Simulation summary

r²SCAN predicts that Cu3 Se4 Zr1 in P-43m has a real permittivity ε′ at 633 nm of 5.4 and an ε_2 at 633 nm of 1.5.
r²SCAN gives YMg3Pd2 in P6/mmm a real permittivity ε′ at 633 nm of -10 and an ε_2 at 633 nm of 7.3.
r²SCAN predicts that Sc2CoAu in P4/mmm has a real permittivity ε′ at 633 nm of 2.2 and an ε_2 at 633 nm of 12.
r²SCAN gives Au2 In3 Mg3 in P-62m a real permittivity ε′ at 633 nm of -32 and an ε_2 at 633 nm of 18.